Simulation summary

compound  space group  functional  result
pyrite-type PdS2  -  LDA  cell volume 196.1 Å³; number of formula units Z 4
rhombohedral CdSnS2  R-3m  r2SCAN  volume of the unit cell (hexagonal axes, 24 atoms) 537.2 Å³
WAsO4  C2/m  r2SCAN+rVV10  conventional cell volume 340.3 Å³; number of formula units Z 4
orthorhombic Ti3Ta3Ge4  Amm2  r2SCAN  volume of the conventional unit cell (20 atoms) 322.4 Å³